DFT results

orthorhombic Cs2CoPd2Se4 [Fmmm, No. 69] | r²SCAN+rVV10 | ⟨q_Bader⟩(Cs) 0.79 e | ⟨q_Bader⟩(Co) 0.52 e | ⟨q_Bader⟩(Pd) 0.08 e | ⟨q_Bader⟩(Se) -0.56 e
LiV2O5 [Pnma] | r²SCAN+U | ⟨q_Bader⟩(Li) 0.92 e
tetragonal MnCu5Al2 [P4/mmm, No. 123] | r²SCAN | ⟨q_Bader⟩(Mn) 0.54 e | ⟨q_Bader⟩(Cu) -0.71 e | ⟨q_Bader⟩(Al) 1.50 e
monoclinic BaSrAs6 [Cm, No. 8] | r²SCAN+rVV10 | ⟨q_Bader⟩(Ba) 1.31 e | ⟨q_Bader⟩(Sr) 1.45 e | ⟨q_Bader⟩(As) -0.46 e
Zr6AuBi [Pm-3] | r²SCAN | ⟨q_Bader⟩(Zr) 0.65 e | ⟨q_Bader⟩(Au) -2.34 e | ⟨q_Bader⟩(Bi) -1.55 e
monoclinic yttrium tantalate (YTaO4) [P21/c, No. 14] | r²SCAN | ⟨q_Bader⟩(Y) 2.28 e | ⟨q_Bader⟩(Ta) 3.05 e | ⟨q_Bader⟩(O) -1.33 e
tetragonal ScAu2Al2 [P4/nmm, No. 129] | r²SCAN | ⟨q_Bader⟩(Sc) 1.62 e | ⟨q_Bader⟩(Au) -2.58 e | ⟨q_Bader⟩(Al) 1.77 e
Ba2Pd6CuSi [C2/m] | r²SCAN | ⟨q_Bader⟩(Ba) 1.30 e | ⟨q_Bader⟩(Pd) -0.56 e | ⟨q_Bader⟩(Cu) -0.08 e | ⟨q_Bader⟩(Si) 0.82 e
Rb3CuMn2Br9 [P-3m1] | r²SCAN+U+rVV10 | ⟨q_Bader⟩(Rb) 0.87 e | ⟨q_Bader⟩(Cu) 0.81 e | ⟨q_Bader⟩(Mn) 1.37 e | ⟨q_Bader⟩(Br) -0.68 e
monoclinic KMnO2 [P21/m, No. 11] | r²SCAN+U | ⟨q_Bader⟩(K) 0.83 e | ⟨q_Bader⟩(Mn) 1.72 e | ⟨q_Bader⟩(O) -1.28 e
Heusler ScPd2In [Fm-3m, No. 225] | r²SCAN | ⟨q_Bader⟩(Sc) 1.64 e | ⟨q_Bader⟩(Pd) -0.99 e | ⟨q_Bader⟩(In) 0.33 e
cubic Zr2MnRh [Fm-3m, No. 225] | r²SCAN | ⟨q_Bader⟩(Zr) 1.31 e | ⟨q_Bader⟩(Mn) -0.66 e | ⟨q_Bader⟩(Rh) -1.95 e
monoclinic Li3Sc2PuSe6 [C2/m, No. 12] | r²SCAN | ⟨q_Bader⟩(Li) 0.91 e | ⟨q_Bader⟩(Sc) 1.81 e | ⟨q_Bader⟩(Pu) 1.72 e | ⟨q_Bader⟩(Se) -1.34 e
Sc4Co2Ru [R-3m] | r²SCAN | ⟨q_Bader⟩(Sc) 1.36 e | ⟨q_Bader⟩(Co) -1.84 e | ⟨q_Bader⟩(Ru) -1.76 e
NiGaAl [Pnma] | r²SCAN | ⟨q_Bader⟩(Ni) -1.56 e | ⟨q_Bader⟩(Ga) -0.14 e | ⟨q_Bader⟩(Al) 1.70 e
C24H18N10O10 [P-1] | r²SCAN+rVV10 | ⟨q_Bader⟩(C) 0.30 e | ⟨q_Bader⟩(H) 0.21 e | ⟨q_Bader⟩(O) -0.63 e | ⟨q_Bader⟩(N) -0.47 e